Calculated properties

DFT-r2SCAN run on Bi3 S3 Sb1 (P21/m), (100) in-plane biaxial strain of -1% finished: harmonic average of the effective mass of holes over crystal directions = 0.414 m₀, E_strained − E_unstrained = 1.489 meV per atom, half-trace of the in-plane stress tensor (compression negative) = -0.741 GPa
DFT-PBEsol run on B2 SrO, under 20 GPa finished: harmonic average of the effective mass of holes over crystal directions = 0.730 m₀